Ba(IO3)2 (C2/c) was studied in DFT-r2SCAN, where its root mean square displacement (RMSD) of Ba along the crystallographic a axis at 298 K equals 0.110 Å, its u_rms(Ba) along b at 298 K equals 0.121 Å, its u_rms,∥c(Ba, 298 K) equals 0.107 Å, its root mean square displacement (RMSD) of I along the crystallographic a axis at 298 K equals 0.104 Å, its u_rms(I) along b at 298 K equals 0.125 Å and its u_rms,∥c(I, 298 K) equals 0.108 Å.
Ba2NiZrS5 (Cmc21) was studied in r2SCAN+rVV10, where its root mean square displacement (RMSD) of Ba along the crystallographic a axis at 298 K equals 0.087 Å, its u_rms(Ba) along b at 298 K equals 0.113 Å, its u_rms,∥c(Ba, 298 K) equals 0.115 Å, its root mean square displacement (RMSD) of Ni along the crystallographic a axis at 298 K equals 0.099 Å, its u_rms(Ni) along b at 298 K equals 0.110 Å and its u_rms,∥c(Ni, 298 K) equals 0.132 Å.
rhombohedral ZrS2 (R-3m) was studied in r2SCAN+rVV10, where its u_rms,∥c(Zr, 298 K) equals 0.153 Å, its Zr RMS displacement ⊥ c at 298 K equals 0.082 Å, its u_rms,∥c(S, 298 K) equals 0.115 Å and its S RMS displacement ⊥ c at 298 K equals 0.096 Å.
trigonal Mg2ZnSb2 (P3m1) was studied in DFT-r2SCAN, where its u_rms,∥c(Mg, 298 K) equals 0.137 Å, its Mg RMS displacement ⊥ c at 298 K equals 0.155 Å, its u_rms,∥c(Zn, 298 K) equals 0.157 Å, its Zn RMS displacement ⊥ c at 298 K equals 0.139 Å, its u_rms,∥c(Sb, 298 K) equals 0.117 Å and its Sb RMS displacement ⊥ c at 298 K equals 0.138 Å.
Within DFT-r2SCAN, monoclinic SrYCuS3 (P21/m) is found to have a root mean square displacement (RMSD) of Cu along the crystallographic a axis at 298 K of 0.125 Å, a u_rms(Cu) along b at 298 K of 0.121 Å, a u_rms,∥c(Cu, 298 K) of 0.105 Å, a root mean square displacement (RMSD) of S along the crystallographic a axis at 298 K of 0.092 Å, a u_rms(S) along b at 298 K of 0.086 Å and a u_rms,∥c(S, 298 K) of 0.088 Å.
monoclinic CuAuS4 (P2/c) was studied in DFT-r2SCAN, where its root mean square displacement (RMSD) of S along the crystallographic a axis at 298 K equals 0.089 Å, its u_rms(S) along b at 298 K equals 0.108 Å and its u_rms,∥c(S, 298 K) equals 0.087 Å.
BaSrAl4O8 (Imm2) was studied in DFT-r2SCAN, where its root mean square displacement (RMSD) of Al along the crystallographic a axis at 298 K equals 0.073 Å, its u_rms(Al) along b at 298 K equals 0.068 Å, its u_rms,∥c(Al, 298 K) equals 0.071 Å, its root mean square displacement (RMSD) of O along the crystallographic a axis at 298 K equals 0.097 Å, its u_rms(O) along b at 298 K equals 0.090 Å and its u_rms,∥c(O, 298 K) equals 0.093 Å.
Within DFT-r2SCAN, orthorhombic BiZn2O2(PO4) (Pnma) is found to have a root mean square displacement (RMSD) of P along the crystallographic a axis at 298 K of 0.074 Å, a u_rms(P) along b at 298 K of 0.069 Å, a u_rms,∥c(P, 298 K) of 0.073 Å, a root mean square displacement (RMSD) of O along the crystallographic a axis at 298 K of 0.107 Å, a u_rms(O) along b at 298 K of 0.100 Å and a u_rms,∥c(O, 298 K) of 0.095 Å.
monoclinic Mn5CrO8 (C2/m) was studied in r2SCAN+U, where its root mean square displacement (RMSD) of O along the crystallographic a axis at 298 K equals 0.079 Å, its u_rms(O) along b at 298 K equals 0.075 Å and its u_rms,∥c(O, 298 K) equals 0.075 Å.
monoclinic BaUO2(PO4)F (P21/c) was studied in DFT-r2SCAN, where its root mean square displacement (RMSD) of P along the crystallographic a axis at 298 K equals 0.075 Å, its u_rms(P) along b at 298 K equals 0.080 Å, its u_rms,∥c(P, 298 K) equals 0.095 Å, its root mean square displacement (RMSD) of O along the crystallographic a axis at 298 K equals 0.120 Å, its u_rms(O) along b at 298 K equals 0.113 Å and its u_rms,∥c(O, 298 K) equals 0.124 Å.
Within DFT-r2SCAN, Ca2YW2O8(AsO4) (I41/a) is found to have a u_rms,∥c(Ca, 298 K) of 0.087 Å, a Ca RMS displacement ⊥ c at 298 K of 0.085 Å, a u_rms,∥c(Y, 298 K) of 0.065 Å, an Y RMS displacement ⊥ c at 298 K of 0.071 Å, a u_rms,∥c(W, 298 K) of 0.079 Å and a W RMS displacement ⊥ c at 298 K of 0.068 Å.
triclinic Gd3NbO7 (P-1) was studied in DFT-r2SCAN, where its root mean square displacement (RMSD) of O along the crystallographic a axis at 298 K equals 0.079 Å, its u_rms(O) along b at 298 K equals 0.093 Å and its u_rms,∥c(O, 298 K) equals 0.088 Å.
Within r2SCAN+rVV10, monoclinic Ag2CdSiSe3S (Cm) is found to have a root mean square displacement (RMSD) of Si along the crystallographic a axis at 298 K of 0.115 Å, a u_rms(Si) along b at 298 K of 0.108 Å, a u_rms,∥c(Si, 298 K) of 0.119 Å, a root mean square displacement (RMSD) of Se along the crystallographic a axis at 298 K of 0.173 Å, a u_rms(Se) along b at 298 K of 0.154 Å and a u_rms,∥c(Se, 298 K) of 0.157 Å.
orthorhombic RbSrCl3 (Pnma) was studied in r2SCAN+rVV10, where its root mean square displacement (RMSD) of Rb along the crystallographic a axis at 298 K equals 0.175 Å, its u_rms(Rb) along b at 298 K equals 0.213 Å, its u_rms,∥c(Rb, 298 K) equals 0.206 Å, its root mean square displacement (RMSD) of Sr along the crystallographic a axis at 298 K equals 0.129 Å, its u_rms(Sr) along b at 298 K equals 0.143 Å and its u_rms,∥c(Sr, 298 K) equals 0.146 Å.
Within DFT-r2SCAN, monoclinic Ca2P2Se6 (P21/c) is found to have a root mean square displacement (RMSD) of Ca along the crystallographic a axis at 298 K of 0.131 Å, a u_rms(Ca) along b at 298 K of 0.120 Å, a u_rms,∥c(Ca, 298 K) of 0.141 Å, a root mean square displacement (RMSD) of P along the crystallographic a axis at 298 K of 0.101 Å, a u_rms(P) along b at 298 K of 0.099 Å and a u_rms,∥c(P, 298 K) of 0.103 Å.
rhombohedral SrZn(SeO4)2 (R-3) was studied in DFT-r2SCAN, where its u_rms,∥c(Sr, 298 K) equals 0.140 Å, its Sr RMS displacement ⊥ c at 298 K equals 0.122 Å, its u_rms,∥c(Zn, 298 K) equals 0.101 Å, its Zn RMS displacement ⊥ c at 298 K equals 0.093 Å, its u_rms,∥c(Se, 298 K) equals 0.091 Å and its Se RMS displacement ⊥ c at 298 K equals 0.081 Å.
Within DFT-r2SCAN, wurtzite GaP is found to have a u_rms,∥c(Ga, 298 K) of 0.081 Å, a Ga RMS displacement ⊥ c at 298 K of 0.083 Å, a u_rms,∥c(P, 298 K) of 0.075 Å and a P RMS displacement ⊥ c at 298 K of 0.079 Å.
Within r2SCAN+U, ferropseudobrookite (FeTi2O5) is found to have a root mean square displacement (RMSD) of Fe along the crystallographic a axis at 298 K of 0.084 Å, a u_rms(Fe) along b at 298 K of 0.071 Å, a u_rms,∥c(Fe, 298 K) of 0.074 Å, a root mean square displacement (RMSD) of Ti along the crystallographic a axis at 298 K of 0.064 Å, a u_rms(Ti) along b at 298 K of 0.067 Å and a u_rms,∥c(Ti, 298 K) of 0.070 Å.
Within r2SCAN+rVV10, orthorhombic SrGa2Se2S2 (Cccm) is found to have a root mean square displacement (RMSD) of Sr along the crystallographic a axis at 298 K of 0.129 Å, a u_rms(Sr) along b at 298 K of 0.101 Å, a u_rms,∥c(Sr, 298 K) of 0.110 Å, a root mean square displacement (RMSD) of Ga along the crystallographic a axis at 298 K of 0.083 Å, a u_rms(Ga) along b at 298 K of 0.111 Å and a u_rms,∥c(Ga, 298 K) of 0.110 Å.
monoclinic FeH2P2O7 (C2/c) was studied in r2SCAN+U, where its root mean square displacement (RMSD) of Fe along the crystallographic a axis at 298 K equals 0.085 Å, its u_rms(Fe) along b at 298 K equals 0.079 Å, its u_rms,∥c(Fe, 298 K) equals 0.090 Å, its root mean square displacement (RMSD) of H along the crystallographic a axis at 298 K equals 0.158 Å, its u_rms(H) along b at 298 K equals 0.130 Å and its u_rms,∥c(H, 298 K) equals 0.151 Å.
Within r2SCAN+rVV10, triclinic PbC4NH5S2 (P-1) is found to have a root mean square displacement (RMSD) of S along the crystallographic a axis at 298 K of 0.151 Å, a u_rms(S) along b at 298 K of 0.140 Å and a u_rms,∥c(S, 298 K) of 0.129 Å.
rhombohedral Ba4YMn3O12 (R-3m) was studied in r2SCAN+U, where its u_rms,∥c(O, 298 K) equals 0.099 Å and its O RMS displacement ⊥ c at 298 K equals 0.094 Å.
hexagonal EuTl2 (P63/mmc) was studied in DFT-r2SCAN, where its u_rms,∥c(Eu, 298 K) equals 0.133 Å, its Eu RMS displacement ⊥ c at 298 K equals 0.138 Å, its u_rms,∥c(Tl, 298 K) equals 0.146 Å and its Tl RMS displacement ⊥ c at 298 K equals 0.132 Å.
monoclinic La2Mo3O12 (C2/c) was studied in DFT-r2SCAN, where its root mean square displacement (RMSD) of La along the crystallographic a axis at 298 K equals 0.082 Å, its u_rms(La) along b at 298 K equals 0.085 Å, its u_rms,∥c(La, 298 K) equals 0.085 Å, its root mean square displacement (RMSD) of Mo along the crystallographic a axis at 298 K equals 0.088 Å, its u_rms(Mo) along b at 298 K equals 0.107 Å and its u_rms,∥c(Mo, 298 K) equals 0.084 Å.